Computed values

| compound | symmetry | method | colour CIELAB (L*) | colour CIELAB (a*) | colour CIELAB (b*) | colour CIELAB (C*) |
|---|---|---|---|---|---|---|
| Ag4 Al2 Ca1 | I4/mmm | DFT-r2SCAN | 83 | 4 | -3 | 4 |
| Ba2 Fe1 O6 Re1 | I4/mmm | r²SCAN+U | 46 | -8 | -5 | 9 |
| Ag1 Ba2 Ga4 In3 | P-4m2 | DFT-r2SCAN | 81 | 1 | 1 | 1 |
| La2 S1 Sb1 | R-3m | r²SCAN+rVV10 | 61 | -5 | -5 | 7 |